With r²SCAN, we obtain for Au2Sb in #12 (remark: metallic, and in good metals electrons carry most of the heat) a Pugh's ratio B/G of 5.12, a longitudinal sound velocity of 3.03 km/s, a shear wave velocity of 1.19 km/s, a Debye velocity of 1.35 km/s, a ΘD of 144 K and a minimum phonon thermal conductivity of 0.38 W m⁻¹ K⁻¹.